DFT results

monoclinic Ti3Cu4Ga2 (space group No. 12) | DFT-r2SCAN | worst-axis ρ0λ: 28.5 ×10⁻¹⁶ Ω m²